DFT results

r²SCAN run on MoSiAs in P4/nmm finished: unit cell volume (Z = 2) = 92.24 Å³, volume per atom = 15.37 Å³
GGA-PBEsol run on MnAlB in C2/m finished: unit cell volume (Z = 4) = 122.7 Å³
GGA-PBEsol run on KBaAu2 in Fm-3m finished: unit cell volume (16 atoms) = 466.7 Å³
r²SCAN+U run on MnAc2GeO6 in Fm-3m finished: unit cell volume = 509.2 Å³, number of atoms in the cell = 40